DFT results

According to PBE, YTaO4 (space group Pbcn) has a unit cell volume of 313.0 Å³ and a number of formula units Z of 4.

According to r2SCAN+U, Cs3NiO4 (space group Pnma, no. 62) has a cell volume V (Z = 4) of 736.6 Å³.

At the PBEsol level, InGa4P5 (space group I-4m2, no. 119) shows a conventional cell volume of 421.8 Å³ and a number of formula units Z of 2.

At the r2SCAN level, Sr3Cr2W2O12 (space group R3m, no. 160) shows a unit cell volume (hexagonal axes) of 699.4 Å³ and a number of atoms in the cell of 57.

At the r2SCAN level, Ca4PdGa3 (space group Pmm2, no. 25) shows a unit cell volume (Z = 1) of 204.7 Å³ and a volume per atom of 25.59 Å³.

At the r2SCANh level, ordered Ba0.5Ca0.5F2 (space group I41/amd, no. 141) shows a unit cell volume (24 atoms) of 393.8 Å³.

According to r2SCAN+U, Na2Ni3(PO4)2(OH)2 (space group C2/m, no. 12) has a unit cell volume of 387.6 Å³, a number of atoms in the cell of 38 and a volume per atom of 10.20 Å³.

At the r2SCAN+D3(BJ) level, TiHf2TaSe8 (space group P2/m, no. 10) shows a unit-cell volume of 283.1 Å³, a number of atoms in the cell of 12 and a volume per atom of 23.59 Å³.

According to PBE, CaPdIn2 (space group Cmcm, no. 63) has a volume of the conventional unit cell (16 atoms) of 374.1 Å³.

At the r2SCAN level, RhBeB (space group F-43m, no. 216) shows a volume of the unit cell of 130.2 Å³ and a number of formula units Z of 4.

At the r2SCAN+rVV10 level, La4YP5 (space group I4/m, no. 87) shows a unit-cell volume of 534.2 Å³ and a number of formula units Z of 2.

At the rVV10 level, rhombohedral ZnIn2S4 shows a conventional cell volume (hexagonal axes, 21 atoms) of 499.6 Å³ and a volume per atom of 23.79 Å³.

According to PBE, cubic antiperovskite Ca3GeO (space group Pm-3m, no. 221) has a unit cell volume of 106.2 Å³, a number of formula units Z of 1 and a volume per atom of 21.25 Å³.

At the PET-OMAD-S (machine-learned potential) level, rutile WO2 shows a cell volume (Z = 2) of 65.88 Å³.

According to PET-OMat-S (machine-learned potential), Cr4Sn (space group I4/m, no. 87) has a cell volume of 131.5 Å³ and a number of formula units Z of 2.

According to r2SCAN, Sc2ZrSnC (space group P4/mmm) has a volume of the conventional unit cell (Z = 1) of 93.05 Å³.

According to SevenNet-0 (machine-learned potential), CsNO3 (space group R3m) has a volume of the conventional unit cell (hexagonal axes, Z = 3) of 335.9 Å³.

At the HSE06 level, Cs3(SO4)F (space group P-43m) shows a unit cell volume (Z = 1) of 213.6 Å³.

At the r2SCAN+rVV10 level, CoTaNbSe6 (space group Cm) shows a volume of the unit cell of 390.3 Å³ and a number of atoms in the cell of 18.

According to LDA, beta-MoNi4 has a unit cell volume of 109.3 Å³ and a number of atoms in the cell of 10.

According to r2SCAN+D3(BJ), AgNO2 (space group Imm2, no. 44) has a unit-cell volume (8 atoms) of 104.2 Å³.

According to r2SCAN+D3(BJ), C4H11NO2S (space group Pmn21, no. 31) (remark: doubtful: two programs disagree under rVV10) has a volume of the unit cell (Z = 2) of 320.5 Å³ and a volume per atom of 8.434 Å³.

According to r2SCAN+U, hexagonal FeInO3 has a volume of the conventional unit cell of 118.2 Å³, a number of formula units Z of 2 and a volume per atom of 11.82 Å³.

According to r2SCAN, Hf3TiSe8 (space group P1, no. 1) has a unit cell volume of 273.3 Å³ and a number of formula units Z of 1.

According to r2SCAN+rVV10, PuSn2I6 (space group C2/m) has a volume of the conventional unit cell of 744.3 Å³, a number of atoms in the cell of 18 and a volume per atom of 41.35 Å³.

At the AM05 level, TaWSi2C4 (space group P3m1) shows a unit cell volume (8 atoms) of 93.78 Å³ and a volume per atom of 11.72 Å³.

At the PBE level, ZrNbSi2O8 (space group P1, no. 1) shows a conventional cell volume of 278.7 Å³ and a number of formula units Z of 1.

At the HSE06 level, CaTm2O4 (space group Pnma, no. 62) shows a cell volume of 371.6 Å³, a number of formula units Z of 4 and a volume per atom of 13.27 Å³.

At the r2SCAN level, NaMgPtSn (space group F-43m) shows a conventional cell volume (Z = 4) of 292.6 Å³.

At the r2SCAN level, In2Al2Si3O10 (space group Fdd2, no. 43) shows a cell volume V of 2256 Å³ and a number of formula units Z of 8.

According to r2SCAN+SOC, MgPt2In (space group P4/mmm, no. 123) has a volume of the conventional unit cell of 65.85 Å³, a number of atoms in the cell of 4 and a volume per atom of 16.46 Å³.

According to PET-OMat-S+D3(BJ) (machine-learned potential), Pb3HgS3Se (space group Pm, no. 6) has a conventional cell volume of 251.4 Å³, a number of atoms in the cell of 8 and a volume per atom of 31.43 Å³.